We ran r2SCAN+rVV10 on the (111) surface of In4SbAs3 (P-43m) (ending in half a plane of In over SbAs3) and found that its work function φ is 4.56 eV.
We ran r2SCAN on the In3 Si23(210) surface (No. 223) and found that its work function φ is 4.36 eV.
We ran LDA on the Cr1 Ni2(001) surface (No. 139) (slab thickness = 10.7 Å) and found that its work function φ is 4.34 eV.
We ran r2SCAN on the (111) surface of FeSi-type OsSi (P213) (ending in Os over 3 Si) and found that its work function φ is 4.72 eV.
We ran r2SCAN on the Ca1 Ga1 Ge1(0001) surface (No. 194) (top layer Ga, then Ge) and found that its work function φ is 4.35 eV.
We ran r2SCAN on the Ce1 Ni4 Si1(010) surface (No. 65) (top layer CeSi, then Ni) and found that its work function φ is 3.08 eV.
We ran PBEsol on the Al2 Co1 Y1(001) surface (No. 63) (slab thickness = 10.5 Å) and found that its work function φ is 3.99 eV.
When the alpha-YAl<sub>3</sub>(0001) surface is calculated with r2SCAN, the work function φ is 4.02 eV.
When the Mn(110) surface (No. 213) (top layer Mn, then 2 Mn) is calculated with r2SCAN, the work function φ is 4.04 eV. As measured, Mn (I-43m) has a work function of 4.14 eV (contact potential).
When the B3 Cr5(101) surface (No. 140) (top layer half a layer of B, then Cr, B and Cr) is calculated with r2SCAN, the work function φ is 4.62 eV. As measured, B3 Cr5 (I4/mcm) has a work function of 2.72 eV (extrapolated to 0 K from linear high-temperature dependence).
When the Ni2 Rh7(10-10) surface (No. 162) is calculated with r2SCAN, the work function φ is 4.48 eV.
When the Ni2 Si2 Zr1(103) surface (No. 139) (non-spin-polarized) is calculated with r2SCAN, the work function φ is 4.44 eV.
We ran r2SCAN+D4 on the B1 Y1(0001) surface (No. 166) and found that its work function φ is 3.83 eV.
When the B6 Cr1 Y2(130) surface (No. 55) is calculated with r2SCAN, the work function φ is 3.51 eV.
When the Hg2 Li1(11-24) surface (No. 180) is calculated with r2SCAN, the work function φ is 3.71 eV.
When the (101) surface of Ca2Cd5 (Ibam) is calculated with r2SCAN, the work function φ is 3.56 eV.